First-principles data

When cubic VCo3Te4 (P-43m) is calculated with PBEsol, the min. optical phonon freq. at Γ (imag. as negative) is 65.18 1/cm.
We ran r²SCAN on orthorhombic Rh3PdSi2 (Pmc2_1) and found that its average Bader volume per Rh atom is 15.6 Å³, its average Bader volume per Pd atom is 15.2 Å³ and its average Bader volume per Si atom is 9.4 Å³.
We ran r²SCAN on tetragonal FeRhCu2 (P4/mmm) and found that its bulk modulus K is 186 GPa.
When orthorhombic Tl2BiSbSe4 (Imma) is calculated with r²SCAN+rVV10, the real part of the dielectric constant at a wavelength of 633 nm is 29 and the imaginary relative permittivity (2nk) at 633 nm is 23.
When orthorhombic Rb2PdO2 (Cmc2_1) is calculated with PBEsol, the min. optical phonon freq. at Γ (imag. as negative) is 18.66 1/cm.
When beryllium substituting for aluminum complexed with carbon substituting for arsenic in zinc-blende aluminum arsenide (F-43m) is calculated with HSE06 (remark: Be_Al–C_As(0) may not be converged), the complex binding energy (Fermi level at the valence band maximum, positive if bound) is -0.24 eV and the complex binding energy (neutral pair from neutral constituents, positive if bound) is -0.24 eV.
When TiAl3-type Pd3In (I4/mmm) (at a pressure of 2.5 GPa) is calculated with vdW-DF2, the min. optical phonon freq. at Γ (imag. as negative) is 111.2 1/cm.
We ran r²SCAN on B11 ZrAg (P4/nmm) and found that its vibrational free energy at 50 K is 24 meV/atom, its vibrational free energy at 100 K is 19 meV/atom, its vibrational free energy at 200 K is -3 meV/atom, its vibrational free energy at 298 K is -38 meV/atom, its vibrational free energy at 600 K is -187 meV/atom and its vibrational free energy at 1000 K is -444 meV/atom.
We ran strained cells' levels (r²SCAN, without spin-orbit coupling) on ε-indium(III) sulfide and found that its valence-band deformation potential is 0.7 eV.
When a-W5TaB4 is calculated with r²SCAN (remark: a learned potential made the glass), the electrical resistivity at 300 K from the Kubo-Greenwood formula is 171 μΩ·cm.
When monoclinic Ba3HfTi2P6 (C2/m) is calculated with r²SCAN, the ΔE_f is -1.17 eV per atom.
When niobium substituting for hafnium in monoclinic Hf3SnO8 (P2) (Wyckoff position 1a (0, 0, 0)) is calculated with r²SCAN with HSE06 band edges (remark: further charges may be stable), the zero-phonon line for hole capture in charge state 0 is 4.11 eV, the Franck-Condon shift d_FC for capture of a hole by a center of charge 0 is 0.84 eV, the ⟨ħω⟩ (h⁺ capture, initial q = 0) is 81 meV, the Huang–Rhys factor S (lower bound, hole capture, q = 0) is 10.4 and the peak photon energy emitted if hole capture by the 0 charge state is radiative is 3.27 eV.
We ran r²SCAN on hexagonal Sc3Zr (P-6m2) and found that its ε_2 at 0.5 eV excluding the intraband (Drude) term is 29, its ε_2 at 0.75 eV excluding the intraband (Drude) term is 37, its ε_2 at 1 eV excluding the intraband (Drude) term is 27, its ε_2 at 1.25 eV excluding the intraband (Drude) term is 26, its ε_2 at 1.5 eV excluding the intraband (Drude) term is 24 and its ε_2 at 2 eV excluding the intraband (Drude) term is 23.
We ran r²SCAN on rhombohedral BaTiO3 (R3m) and found that its theoretical band gap is 2.87 eV. Experiment gives BaTiO3 (perovskite, P4mm) a band gap of 3.3 eV (approximate).
We ran r²SCAN+U on monoclinic La5V2O12 (C2) and found that its net spin moment is 0.05 μ_B/atom.
When rhombohedral CsTlO2 (R-3m) is calculated with r²SCAN, the electron effective mass in the ab plane is 0.33 mₑ and the electron mass parallel to the c-axis is 0.36 mₑ.